formula; symmetry; case; functional; remark; result
NiBa2SbO6; Fm-3m; -; PBEsol; -; lowest optical phonon at the zone centre (negative if imaginary) 130.1 cm⁻¹
KxNa1−xNbO3 (x = 0.5)/BaHfxTi1−xO3 (x = 0.75) heterostructure on PrScO3(001); -; -; a dielectric-dependent hybrid+SOC; this method failed a lab check: barrier for electrons; electron barrier from the first layer into the second 1.211 eV
F-43m CdS(100) on I-42d CdSnAs2(100), fit 3; -; -; r2SCAN+rVV10; not checked against measurements; "valence offset (film less substrate) -1.44 eV; conduction offset (film less substrate) 0.07 eV"
thallium palladium fluoride TlPdF4; C2/c; -; r2SCAN; -; mean spins with what they induce (Pd) 1 μB
gallium aluminum nitride Ga2AlN3; P31m; point defect Sn_Ga (site 1 of 2), 1 in 12; r2SCAN; -; substitution energy 3.77 eV
CdZn4Se4Te; Cm; -; PBEsol; doubtful; static dielectric constant 11.0
Ta2CN; Cmc21; (110) face, 4.1 Å film; rev-vdW-DF2; -; density of states within about 0.2 eV of the Fermi level 0.701 states/eV per atom
ZnS; P3m1; -; r2SCAN; -; "largest longitudinal e 0.16 C/m²; largest longitudinal d 1.7 pC/N; largest shear d 3.0 pC/N; size of hydrostatic d 0.3 pC/N; largest longitudinal g 22.1 mV m/N; largest thickness coupling k2 0.2 %"
Ni6Sr3Sb4As2; Immm; -; r2SCAN; -; formation energy -0.62 eV/atom
scandium gallium nitride Sc3GaN; Pm-3m; -; r2SCAN; -; "highest mode slope 8.3 cm-1/GPa; highest mode Gruneisen parameter 1.85; least Gruneisen parameter of modes from 50 cm-1 0.8; bulk modulus 119 GPa"
CuYSeS; P3m1; -; r2SCAN; signs depend on the cell's orientation; "second-harmonic coefficient (d33) -54.0 pm/V; second-harmonic coefficient (d31) 16.7 pm/V; second-harmonic coefficient (d22) -3.15 pm/V"
lanthanum scandium oxide La3ScO6; Cmc21; at 300 K; r2SCAN; -; "lattice thermal conductivity 2.7 W/(m K); isotopically pure lattice thermal conductivity 2.7 W/(m K); lattice thermal conductivity in 100 nm grains 2.0 W/(m K); lattice thermal diffusivity 1.3 mm²/s; isochoric heat capacity 2.13 MJ/(m³ K); heat capacity weighted anharmonic linewidth percent of frequency 2.9"
barium rhodium silicide Ba2Rh2Si; C2/c; -; r2SCAN; -; "mean Bader basin volume (Ba) 27.0 Å³; mean Bader basin volume (Rh) 25.9 Å³; mean Bader basin volume (Si) 19.2 Å³"
yttrium magnesium palladium germanide Y2MgPd4Ge3; P-4m2; -; r2SCAN; -; "interband ε2 (3 eV) 9.2; interband ε2 (5 eV) 6.4"
C4H8I4Sn; P-421c; -; CHGNet 0.3.0+D3(BJ) (machine-learned potential); -; lowest optical phonon at the zone centre (negative if imaginary) -26.19 cm⁻¹
wurtzite Ge0.5Si0.5; -; electron transport; HSE06+SOC; -; "Seebeck coefficient at 900 K (doping 1e+18 per cm³) -637 μV/K; Seebeck coefficient at 900 K (doping 1e+19 per cm³) -534 μV/K; Seebeck coefficient at 900 K (doping 1e+20 per cm³) -338 μV/K; Seebeck coefficient at 900 K (doping 1e+21 per cm³) -149 μV/K"